First-principles data

Within DFT-LDA, PbGeTi₂O₆ in I4mm (remark: doubtful: it relaxed to a cell whose proportions differ from the given one's by over 8%) is found to have a unit-cell volume (20 atoms) of 243.6 Å³.
Pb2TeSe in Pmmm was studied in rev-vdW-DF2, where its unit-cell volume (12 atoms) equals 382.4 Å³.
Within DFT (PBEsol), AlCuTi in Imma is found to have a unit-cell volume (Z = 4) of 170.4 Å³.
Within HISS+SOC, AlBaP₂O₈ in P3̄m1 is found to have a unit-cell volume of 161.0 Å³ and a number of formula units Z of 1.
Within r²SCAN+rVV10, VTaO₄ in P2₁2₁2 is found to have a unit-cell volume of 130.3 Å³ and a number of formula units Z of 2.
SrMoW5S8 in P1 was studied in DFT (PBEsol), where its unit-cell volume (Z = 1) equals 275.6 Å³.
NpHo₆O₁₂ in R3̄ was studied in r2SCAN meta-GGA, where its unit-cell volume (hexagonal axes, Z = 3) equals 781.5 Å³ and its volume per atom equals 13.71 Å³.
Within r²SCAN+rVV10, CoAgBa₂S₄ in P2₁/m is found to have a unit-cell volume (Z = 2) of 387.2 Å³.